{"compound": "Cd2Mg2SeTe3", "space_group": "#160", "method": "PBEsol", "remark": "doubtful", "average electronic part of the relative permittivity": 6.888, "average κL at 300 K [W/(m·K)]": 4.429, "κL perpendicular to c at 300 K [W/(m·K)]": 4.867, "c-axis lattice thermal conductivity at 300 K [W/(m·K)]": 3.552, "κl,avg (300 K, no isotope scattering) [W/(m·K)]": 4.523, "orientationally averaged refractive index in the long-wavelength limit": 2.624}
{"compound": "Sr2AgAs", "space_group": "Fm-3m", "method": "HLE16", "remark": "doubtful", "average electronic part of the relative permittivity": 22.49, "orientationally averaged refractive index in the long-wavelength limit": 4.743}
{"compound": "Ba3TaNbO8", "space_group": "#160", "method": "PBEsol", "average electronic part of the relative permittivity": 3.833, "orientationally averaged refractive index in the long-wavelength limit": 1.958}
{"compound": "MgCu2SiS2Se2", "space_group": "#5", "method": "EV93", "average electronic part of the relative permittivity": 6.670, "orientationally averaged refractive index in the long-wavelength limit": 2.583}
{"compound": "Rb2HfIBr5", "space_group": "I4mm", "method": "r²SCAN", "average electronic part of the relative permittivity": 3.248, "orientationally averaged refractive index in the long-wavelength limit": 1.802, "ne − no": 0.034}
{"compound": "RbKAuAs", "space_group": "#11", "system": "(010)-plane biaxial strain: -2.25%, cell clamped out of plane", "method": "r²SCAN", "remark": "doubtful", "average electronic part of the relative permittivity": 6.260, "orientationally averaged refractive index in the long-wavelength limit": 2.502}
{"compound": "La4C4SO3", "space_group": "#8", "method": "r2SCAN+D3(BJ)", "average electronic part of the relative permittivity": 4.589, "orientationally averaged refractive index in the long-wavelength limit": 2.142}
{"compound": "KAg2PO3S", "space_group": "#8", "method": "GAM", "average electronic part of the relative permittivity": 4.072, "orientationally averaged refractive index in the long-wavelength limit": 2.018}
{"compound": "RbO2Cl", "space_group": "#63", "method": "LDA", "average electronic part of the relative permittivity": 2.838, "orientationally averaged refractive index in the long-wavelength limit": 1.685}